{"compound": "BaP2O6", "space_group": "P21/c", "method": "r2SCAN", "mean on site force constant (Ba) [N/m]": 94, "mean on site force constant (P) [N/m]": 1017, "mean on site force constant (O) [N/m]": 375}
{"compound": "SrGa3(BO3)4", "space_group": "R32, no. 155", "method": "r2SCAN", "mean on site force constant (Sr) [N/m]": 137, "mean on site force constant (Ga) [N/m]": 207, "mean on site force constant (B) [N/m]": 554, "mean on site force constant (O) [N/m]": 325}
{"compound": "SrAgScS3", "space_group": "P21/m", "method": "r2SCAN", "mean on site force constant (Ag) [N/m]": 84, "mean on site force constant (Sr) [N/m]": 65, "mean on site force constant (Sc) [N/m]": 114, "mean on site force constant (S) [N/m]": 100}
{"compound": "LuY7O12", "space_group": "I212121", "method": "r2SCAN", "mean on site force constant (Lu) [N/m]": 252, "mean on site force constant (Y) [N/m]": 249, "mean on site force constant (O) [N/m]": 166}
{"compound": "CsVI3", "space_group": "P63/mmc, no. 194", "method": "r²SCAN+U+rVV10", "mean on site force constant (Cs) [N/m]": 15, "mean on site force constant (V) [N/m]": 100, "mean on site force constant (I) [N/m]": 54}
{"compound": "Mo2Te3Se", "space_group": "P3m1, no. 156", "method": "r²SCAN+rVV10", "mean on site force constant (Mo) [N/m]": 282, "mean on site force constant (Te) [N/m]": 167, "mean on site force constant (Se) [N/m]": 163}
{"compound": "Ni2CrTi3(PO4)6", "space_group": "R3, no. 146", "method": "r²SCAN+U", "mean on site force constant (Ni) [N/m]": 132, "mean on site force constant (Cr) [N/m]": 385, "mean on site force constant (Ti) [N/m]": 392, "mean on site force constant (P) [N/m]": 982, "mean on site force constant (O) [N/m]": 353}
{"compound": "CsLiCl2", "space_group": "P4/nmm, no. 129", "method": "r²SCAN+rVV10", "mean on site force constant (Cs) [N/m]": 33, "mean on site force constant (Li) [N/m]": 34, "mean on site force constant (Cl) [N/m]": 41}
{"compound": "skutterudite iridium triarsenide", "method": "r2SCAN", "mean on site force constant (Ir) [N/m]": 322, "mean on site force constant (As) [N/m]": 220}
{"compound": "Cs2La2CeS6", "space_group": "C2/m, no. 12", "method": "r²SCAN+rVV10", "mean on site force constant (Cs) [N/m]": 29, "mean on site force constant (La) [N/m]": 128, "mean on site force constant (Ce) [N/m]": 181, "mean on site force constant (S) [N/m]": 80}
{"compound": "ZnIn2GeN4", "space_group": "I-42m, no. 121", "method": "r2SCAN", "mean on site force constant (Zn) [N/m]": 126, "mean on site force constant (In) [N/m]": 259, "mean on site force constant (Ge) [N/m]": 401, "mean on site force constant (N) [N/m]": 262}
{"compound": "TlAuCl4", "space_group": "C2/c", "method": "r²SCAN+rVV10", "mean on site force constant (Tl) [N/m]": 21, "mean on site force constant (Au) [N/m]": 306, "mean on site force constant (Cl) [N/m]": 93}